With r²SCAN, we obtain for KBS2O8 [P4/ncc] (at 300 K) a median phonon group velocity (heat-carrying modes, κ_max direction) of 2.9 km/s and a median τ of heat-carrying phonons along the κ_max direction of 2.9 ps.

With r²SCAN, we obtain for Bi₂O₄Pd(001) [P4/ncc, no. 130] (PdO₄ termination above 4 Bi, from the bulk band edges) a surface ionisation energy of 4.16 eV.

With r²SCAN, we obtain for Ag₃GaO₅Si [P1, no. 1] a theoretical density of 5.72 g cm⁻³ and an atomisation energy per atom of 4.49 eV atom⁻¹.

Calculations on Sn_Be in As₄BeCdSn₂ [I4̄, no. 82] (at the allowed chemical potentials that minimize its formation energy) with r2SCAN+rVV10 with HSE06 band edges (remark: further charges may be stable) yield a midgap formation energy of 0.63 eV.